Calculated properties

[r2SCAN] La3Al2Ge4 (C2/m, No. 12): number of 4s electrons per germanium atom in filled states = 1.3, occupied Ge 4s band center relative to the Fermi level = -9.22 eV, number of 4p electrons per germanium atom in filled states = 2.8, occupied Ge 4p band center relative to the Fermi level = -3.34 eV
[r²SCAN+rVV10] Sn2(OH)2Cl6·5H2O (C2/c, No. 15): number of 5s electrons per tin atom in filled states = 0.9, band center ε_5s − E_VBM of occupied Sn states = -7.30 eV, number of 5p electrons per tin atom in filled states = 1.0, band center ε_5p − E_VBM of occupied Sn states = -3.35 eV, number of 2p electrons per oxygen atom in filled states = 5.0, band center ε_2p − E_VBM of occupied O states = -3.68 eV
[r2SCAN] NaMg4Pd5 (P4/mmm, No. 123): number of 4d electrons per palladium atom in filled states = 9.7, occupied Pd 4d band center relative to the Fermi level = -3.02 eV
[r2SCAN] Au2AsP2 (C2/m, No. 12): number of 3p electrons per phosphorus atom in filled states = 3.6, occupied P 3p band center relative to the Fermi level = -4.73 eV
[r2SCAN] Ni6Zn5Ge (Immm, No. 71): number of 4p electrons per germanium atom in filled states = 3.5, occupied Ge 4p band center relative to the Fermi level = -4.92 eV
[r²SCAN+rVV10] C6H16Cl2N2O3 (P2_1, No. 4): number of 2p electrons per nitrogen atom in filled states = 3.7, band center ε_2p − E_VBM of occupied N states = -7.01 eV, number of 3p electrons per chlorine atom in filled states = 5.7, band center ε_3p − E_VBM of occupied Cl states = -0.63 eV
[r²SCAN+rVV10] CsGdAuTe3 (Cmcm, No. 63): number of 5p electrons per cesium atom in filled states = 6.0, occupied Cs 5p band center relative to the Fermi level = -8.42 eV, number of 5d electrons per gadolinium atom in filled states = 2.1, number of 4f electrons per gadolinium atom in filled states = 7.1, occupied Gd 4f band center relative to the Fermi level = -4.90 eV, number of 5d electrons per gold atom in filled states = 9.7
[r²SCAN+rVV10] C6H22BiCl6N3O (P-1): number of 3p electrons per chlorine atom in filled states = 5.6, band center ε_3p − E_VBM of occupied Cl states = -1.47 eV
[r2SCAN] YMnCo4 (F-43m, No. 216): number of 4d electrons per yttrium atom in filled states = 2.6, occupied Y 4d band center relative to the Fermi level = -2.71 eV, number of 3d electrons per manganese atom in filled states = 5.6, occupied Mn 3d band center relative to the Fermi level = -2.88 eV, number of 3d electrons per cobalt atom in filled states = 7.8, occupied Co 3d band center relative to the Fermi level = -2.66 eV
[r2SCAN] RbBiNb2O7 (Pmc2_1, No. 26): number of 4d electrons per niobium atom in filled states = 2.6, band center ε_4d − E_VBM of occupied Nb states = -3.42 eV, number of 2p electrons per oxygen atom in filled states = 4.9, band center ε_2p − E_VBM of occupied O states = -2.16 eV
[r2SCAN] TaCrCo (Imma, No. 74): number of 5d electrons per tantalum atom in filled states = 4.0, occupied Ta 5d band center relative to the Fermi level = -2.44 eV, number of 3d electrons per chromium atom in filled states = 5.2, occupied Cr 3d band center relative to the Fermi level = -2.19 eV, number of 3d electrons per cobalt atom in filled states = 7.7, occupied Co 3d band center relative to the Fermi level = -2.55 eV
[r2SCAN] FeCoGaAl (I-4m2): number of 4p electrons per gallium atom in filled states = 2.5, occupied Ga 4p band center relative to the Fermi level = -4.49 eV, number of 3p electrons per aluminum atom in filled states = 2.3, occupied Al 3p band center relative to the Fermi level = -4.59 eV
[r2SCAN] Au6InGe2 (C2/m): number of 5d electrons per gold atom in filled states = 9.6, occupied Au 5d band center relative to the Fermi level = -4.72 eV, number of 5s electrons per indium atom in filled states = 1.4, occupied In 5s band center relative to the Fermi level = -5.59 eV, number of 5p electrons per indium atom in filled states = 2.2, occupied In 5p band center relative to the Fermi level = -3.60 eV
[r2SCAN] SrYRh2 (P4/mmm): number of 4d electrons per yttrium atom in filled states = 2.0, occupied Y 4d band center relative to the Fermi level = -2.25 eV, number of 4d electrons per rhodium atom in filled states = 8.7, occupied Rh 4d band center relative to the Fermi level = -1.82 eV
[r²SCAN+rVV10] Ba3CaLa2Te6 (C2/m, No. 12): number of 5p electrons per barium atom in filled states = 6.0, occupied Ba 5p band center relative to the Fermi level = -14.66 eV, number of 5d electrons per lanthanum atom in filled states = 2.1, number of 4f electrons per lanthanum atom in filled states = 0.2, occupied La 4f band center relative to the Fermi level = -2.70 eV, number of 5s electrons per tellurium atom in filled states = 1.8
[r2SCAN] Ca2MgSn (P4/mmm): number of 5s electrons per tin atom in filled states = 1.8, occupied Sn 5s band center relative to the Fermi level = -7.04 eV, number of 5p electrons per tin atom in filled states = 4.2, occupied Sn 5p band center relative to the Fermi level = -1.69 eV